compound, symmetry, theory, computed bandgap energy [eV], observed
Ca2Si, Fm-3m, evGW0, 1.4, Ca2Si (Pnma): band gap 0.9 eV (298 K)
calcite-type AlBO3, -, PBEsol, 5.8, -